DFT results

* C4H2Cl2N2S (P2_1/c): r2SCAN+rVV10 formation enthalpy 0.09 eV atom⁻¹
* Cs2KRh(CN)6 (P2_1/c), p-type transport: r2SCAN + spin-orbit coupling (remark: The holes are so heavy that they may hop rather than move in bands, which the calculation assumes) maximum PF/τ at room temperature 0.74 ×10¹⁰ W/(m K² s), maximum PF/τ at 600 K 0.66 ×10¹⁰ W/(m K² s), maximum PF/τ at 900 K 0.69 ×10¹⁰ W/(m K² s)